Computed values

Crystal; Space group; Case; Method; E_vac − E_F [eV]
CoTe₃; Pnnm; (102) facet, NSP calculation; r2SCAN+rVV10; 4.90
BaCu₄P₂; R3̄m; (101̄7) facet; r²SCAN; 3.54
ordered NiIn₀.₂Al₀.₈; P4/mmm; (110) facet, NSP calculation; r²SCAN; 4.74
Y₄Si₃; I4̄3d; (100) facet, terminated by 2 Y, with 2 Si beneath; r²SCAN; 3.13